Simulation summary

According to r²SCAN and r²SCAN+rVV10, hexagonal CsErS2 in P63/mmc, No. 194 has a maximum polar-mode LO frequency ω_LO of 297 cm⁻¹.